[DFT-r2SCAN] Cu2Y5Sb (I4/mcm): reflectance (450 nm) = 35 %, reflectance (550 nm) = 46 %, reflectance (633 nm) = 54 %, reflectance (650 nm) = 55 %
[r2SCAN+rVV10] Sn6AuSe3S2 (C2/m): reflectance (450 nm) = 58 %, reflectance (550 nm) = 57 %, reflectance (633 nm) = 56 %, reflectance (650 nm) = 56 %
[DFT-r2SCAN] Cu2BaSb2 (C2/m): reflectance (450 nm) = 43 %, reflectance (550 nm) = 46 %, reflectance (633 nm) = 48 %, reflectance (650 nm) = 48 %
[DFT-r2SCAN] SnGa6Mg12 (R-3): reflectance (450 nm) = 84 %, reflectance (550 nm) = 83 %, reflectance (633 nm) = 83 %, reflectance (650 nm) = 83 %
[DFT-r2SCAN] ZnCaGe (P6_3/mmc): reflectance (450 nm) = 51 %, reflectance (550 nm) = 59 %, reflectance (633 nm) = 58 %, reflectance (650 nm) = 57 %
[DFT-r2SCAN] PdBiS (P2_13): reflectance (450 nm) = 42 %, reflectance (550 nm) = 47 %, reflectance (633 nm) = 49 %, reflectance (650 nm) = 50 %
[DFT-r2SCAN] Ag8Al3 (C2/m): reflectance (450 nm) = 62 %, reflectance (550 nm) = 69 %, reflectance (633 nm) = 72 %, reflectance (650 nm) = 73 %
[DFT-r2SCAN] PdRh3Si2 (Pmc2_1): reflectance (450 nm) = 48 %, reflectance (550 nm) = 54 %, reflectance (633 nm) = 53 %, reflectance (650 nm) = 53 %
[DFT-r2SCAN] Pd6Pt5In (Cmmm): reflectance (450 nm) = 64 %, reflectance (550 nm) = 70 %, reflectance (633 nm) = 73 %, reflectance (650 nm) = 74 %
[DFT-r2SCAN] Sr2Ag3Al5 (Ibam): reflectance (450 nm) = 46 %, reflectance (550 nm) = 61 %, reflectance (633 nm) = 63 %, reflectance (650 nm) = 63 %
[DFT-r2SCAN] Ni3Te4Se2 (C2/m): reflectance (450 nm) = 55 %, reflectance (550 nm) = 62 %, reflectance (633 nm) = 65 %, reflectance (650 nm) = 65 %
[DFT-r2SCAN] Al3Ga4CuLa2 (P-4m2): reflectance (450 nm) = 59 %, reflectance (550 nm) = 61 %, reflectance (633 nm) = 61 %, reflectance (650 nm) = 60 %
[DFT-r2SCAN] YAuZn (Pnma): reflectance (450 nm) = 46 %, reflectance (550 nm) = 54 %, reflectance (633 nm) = 65 %, reflectance (650 nm) = 65 %
[DFT-r2SCAN] LiBaTl4 (Cmcm): reflectance (450 nm) = 69 %, reflectance (550 nm) = 71 %, reflectance (633 nm) = 74 %, reflectance (650 nm) = 74 %
[DFT-r2SCAN] Ir2RhRuLa6 (R3): reflectance (450 nm) = 52 %, reflectance (550 nm) = 48 %, reflectance (633 nm) = 48 %, reflectance (650 nm) = 49 %
[DFT-r2SCAN] GeSi2P4 (P-42m): reflectance (450 nm) = 38 %, reflectance (550 nm) = 36 %, reflectance (633 nm) = 36 %, reflectance (650 nm) = 36 %
[DFT-r2SCAN] V2CuSe4 (Fd-3m): reflectance (450 nm) = 32 %, reflectance (550 nm) = 29 %, reflectance (633 nm) = 27 %, reflectance (650 nm) = 27 %
[DFT-r2SCAN] PdNbSi (P2_1/m): reflectance (450 nm) = 53 %, reflectance (550 nm) = 52 %, reflectance (633 nm) = 53 %, reflectance (650 nm) = 53 %
[DFT-r2SCAN] Ir4Sr3Si4 (Immm): reflectance (450 nm) = 49 %, reflectance (550 nm) = 54 %, reflectance (633 nm) = 55 %, reflectance (650 nm) = 54 %
[DFT-r2SCAN] Zn3NiBa4 (Pmm2): reflectance (450 nm) = 51 %, reflectance (550 nm) = 57 %, reflectance (633 nm) = 59 %, reflectance (650 nm) = 59 %
[DFT-r2SCAN] CoMn2Cr (Fm-3m): reflectance (450 nm) = 56 %, reflectance (550 nm) = 55 %, reflectance (633 nm) = 55 %, reflectance (650 nm) = 54 %
[DFT-r2SCAN] IrMnCrTi (F-43m): reflectance (450 nm) = 55 %, reflectance (550 nm) = 59 %, reflectance (633 nm) = 57 %, reflectance (650 nm) = 56 %
[DFT-r2SCAN] Zn15Pd2Y2 (R-3m): reflectance (450 nm) = 56 %, reflectance (550 nm) = 54 %, reflectance (633 nm) = 62 %, reflectance (650 nm) = 64 %
[DFT-r2SCAN] Au4Ca3Ba (P4/mmm): reflectance (450 nm) = 35 %, reflectance (550 nm) = 32 %, reflectance (633 nm) = 52 %, reflectance (650 nm) = 55 %